Computed values

DFT (r2SCAN) predicts that Ba2UO5 [No. 15] has a total magnetic moment of 0.00 μB/formula unit. r2SCAN+rVV10 predicts that CsLaCuTe3 [No. 12] has a total magnetic moment of 0.00 μB/formula unit. DFT (r2SCAN) gives Y2Fe2Ni15 [No. 166] a total magnetic moment of 13.30 μB/formula unit. DFT (PBE) predicts that Hf2TiCrN4 [No. 10] has a total magnetic moment of 0.00 μB/formula unit. DFT (r2SCAN) predicts that Hf4Co3Rh [No. 166] has a total magnetic moment of 3.74 μB/formula unit. r2SCAN+U+rVV10 predicts that MnBr2·2H2O [C2/m] has a total magnetic moment of 0.00 μB/formula unit. optB88-vdW gives ScPtCoCu [No. 47] (remark: another spin order may be lower) a total magnetic moment of 0.58 μB/formula unit. DFT (r2SCAN) predicts that Nb11ReSi24 [No. 21] has a total magnetic moment of 0.00 μB/formula unit.